{"formula": "(11-20)-oriented ordered Rb0.5Na0.5PbAs surface", "sg": "P3m1, #156", "case": "slab thickness = 10.7 Å", "xc": "MS1", "remark": "doubtful: it includes the strain energy of another functional's geometry", "surface energy [J/m2]": 0.37}
{"formula": "(101)-oriented tetragonal W5Si3 surface", "xc": "DFT-LDA", "surface energy [J/m2]": 2.56}
{"formula": "CuNi2Te2", "sg": "Pmm2", "case": "(010) surface, no spin", "xc": "r2SCAN meta-GGA", "surface energy [J/m2]": 0.28}
{"formula": "(114)-oriented Au7Ir3Zr5 surface", "sg": "I4mm, #107", "xc": "r2SCAN meta-GGA", "surface energy [J/m2]": 1.47}
{"formula": "(010)-oriented BiCuBaTe3 surface", "sg": "P2_1/m, #11", "case": "slab thickness = 13.2 Å", "xc": "HSE06 hybrid DFT", "surface energy [J/m2]": 0.34}
{"formula": "(100)-oriented AlZnBaSi2 surface", "sg": "I-4m2, #119", "case": "slab thickness = 8.9 Å", "xc": "MS0", "remark": "doubtful: it includes the strain energy of another functional's geometry", "surface energy [J/m2]": 0.62}
{"formula": "(21-30)-oriented CdSc6Te2 surface", "sg": "P-62m, #189", "xc": "r²SCAN+rVV10", "surface energy [J/m2]": 1.23}
{"formula": "(101)-oriented calcium ferrite-type Sc2SrO4 surface", "xc": "r2SCAN meta-GGA", "surface energy [J/m2]": 1.48}
{"formula": "(10-11)-oriented Ga5MnLa3O14 surface", "sg": "P321, #150", "case": "half a plane of Ga termination above 2 O", "xc": "r²SCAN+U", "surface energy [J/m2]": 1.41}
{"formula": "(111)-oriented Pb2Si3O12Te2 surface", "sg": "P2_13, #198", "xc": "r2SCAN meta-GGA", "remark": "may be polar", "surface energy [J/m2]": 0.98}
{"formula": "InTeI", "sg": "P21/c", "case": "(20-1) surface, ending in I over Te and In", "xc": "r²SCAN+rVV10", "surface energy [J/m2]": 0.18}
{"formula": "(111)-oriented FePrGe3 surface", "sg": "I4mm, #107", "xc": "r2SCAN meta-GGA", "surface energy [J/m2]": 1.07}